1. Mn2FeZnN (space group P4/mmm): DFT-r2SCAN shortest Fe–N distance 1.86 Å, shortest Mn–N distance 1.99 Å, shortest Mn–Zn distance 2.73 Å
2. Mg2PtIn (space group P4/mmm): DFT-r2SCAN Vzz(Mg) 0.43 ×10²¹ V/m², EFG asymmetry (Mg) 0.00, abs(CQ) for Mg 2.07 MHz, Mg NQR frequency ν_NQR (highest line) 0.621 MHz
3. Sc3AsTe3 (space group P63/m): r2SCAN+rVV10 shear modulus G 26.7 GPa, Young's modulus E 65.4 GPa, Poisson's ratio ν 0.22, crystal density 4.65 g/cm³, B 39.1 GPa, universal anisotropy index (5G_V/GR + KV/KR − 6) 0.14
4. Ca2SnTe3 (space group P-3m1): r2SCAN+rVV10 energy above the convex hull 35 meV/atom, crystal binding energy relative to isolated atoms 3.91 eV/atom, crystal density 5.00 g/cm³, heat of formation with spin-orbit effects included -1.333 eV/atom